Compound; Symmetry; Method; Result
AlGaN5Sc3; Cm, monoclinic; GGA-PBEsol; "unit cell volume 206.7 Å³; number of formula units Z 2"
Li3Fe2V3O8; C2/m; r²SCAN+U; volume of the unit cell (32 atoms) 295.4 Å³
Ag3In2Ni; P2/m, monoclinic; r²SCAN; "volume of the conventional unit cell 105.2 Å³; number of atoms in the cell 6; volume per atom 17.54 Å³"
Cu2MgS2Se2Si; Fmm2, orthorhombic; GGA-PBEsol; "cell volume 633.8 Å³; number of formula units Z 4"